DFT results

When Al5NAsP2Sb in Cm is calculated with r2SCAN, the highest zone-centre vibration of the computed cell is 658.9 cm⁻¹ and the energy of mixing from Al5NAs3Sb and Al5NP3Sb in the Cm structure is 5.320 meV/atom.
When wurtzite magnesium sulfide is calculated with PBEsol, the highest zone-centre vibration of the computed cell is 338.6 cm⁻¹.
We ran PBEsol0 on Cd3Zn2S4Te in Imm2 and found that its highest zone-centre vibration of the computed cell is 326.7 cm⁻¹.
When UCo2Ni2Sn in Imm2 (1 + 1 superlattice) is calculated with PET-OMat-S (machine-learned potential), the highest zone-centre vibration of the computed cell is 323.8 cm⁻¹.
We ran PET-MAD-S 1.6 (machine-learned potential) on La2TeSeF2 in Amm2 and found that its highest zone-centre vibration of the computed cell is 295.1 cm⁻¹.
We ran HSE06 on Cs4Sn3PbSb4 in P3m1 and found that its highest zone-centre vibration of the computed cell is 162.7 cm⁻¹ and its energy of mixing from CsSnSb and CsPbSb in the P3m1 structure is 0.833 meV/atom.